Crystal	Space group	Method	Bulk over shear modulus	Longitudinal sound speed [km/s]	Transverse sound speed [km/s]	Mean sound speed [km/s]	Debye temperature [K]	Minimum lattice thermal conductivity [W/(m K)]
Cs3Cd2F7	No. 139	DFT-r2SCAN	2.55	3.66	1.86	2.08	229	0.56